Ca3Rh2Si4 in C2/m | r2SCAN | average imaginary part of the interband relative permittivity (800–2500 nm): 22
Sc4GeS2 in Cmcm | r2SCAN | average imaginary part of the interband relative permittivity (800–2500 nm): 25
Cr<sub>3</sub>GeN in P-42<sub>1</sub>m | r2SCAN | average imaginary part of the interband relative permittivity (800–2500 nm): 33
Ni2RhZn2 in C2/m | r2SCAN | average imaginary part of the interband relative permittivity (800–2500 nm): 46
Zr<sub>2</sub>CrZn in P4/mmm | r2SCAN | average imaginary part of the interband relative permittivity (800–2500 nm): 31
LaPtAl<sub>4</sub>Ge<sub>2</sub> in R-3m | r2SCAN | average imaginary part of the interband relative permittivity (800–2500 nm): 18
ScAgGa<sub>2</sub> in Cmcm | r2SCAN | average imaginary part of the interband relative permittivity (800–2500 nm): 31
BaRhAs<sub>2</sub> in Cmcm | r2SCAN | average imaginary part of the interband relative permittivity (800–2500 nm): 24
CaGaSi in P6<sub>3</sub>/mmc | r2SCAN | average imaginary part of the interband relative permittivity (800–2500 nm): 15
CoPdGa<sub>2</sub> in P4/mmm | r2SCAN | average imaginary part of the interband relative permittivity (800–2500 nm): 13
Y<sub>6</sub>SnSb<sub>2</sub>Te<sub>3</sub> in C2/m | r²SCAN+rVV10 | average imaginary part of the interband relative permittivity (800–2500 nm): 2.9
La<sub>3</sub>CO<sub>2</sub> in Immm | r2SCAN | average imaginary part of the interband relative permittivity (800–2500 nm): 5.1
Hf4Ir2In5 in P2/m | r2SCAN | average imaginary part of the interband relative permittivity (800–2500 nm): 39
La4Bi2N2S in C2/m | r²SCAN+rVV10 | average imaginary part of the interband relative permittivity (800–2500 nm): 3.3
V4Mn3Ga in Pmmm | r2SCAN | average imaginary part of the interband relative permittivity (800–2500 nm): 31
Ag2CuTeS4 in I-4 | r2SCAN | average imaginary part of the interband relative permittivity (800–2500 nm): 5.3